r2SCAN + SOC predicts that antimony(III) sulfide (space group P-1) has a SOC-induced valence-band spin splitting of 0.00 meV, a valence-band spin-splitting coefficient α of 0.00 eV Å, a conduction band spin-splitting energy of 0.00 meV and a spin-splitting parameter α of the conduction band of 0.00 eV Å.
r2SCAN + SOC gives C32H34N2O2S2 (space group P-1) a SOC-induced valence-band spin splitting of 0.00 meV, a valence-band spin-splitting coefficient α of 0.00 eV Å, a conduction band spin-splitting energy of 0.00 meV and a spin-splitting parameter α of the conduction band of 0.00 eV Å.